{"compound": "Fr2TlScF6", "space_group": "Fm-3m", "method": "r2SCAN", "cell volume (Z = 4) [Å³]": 841.2}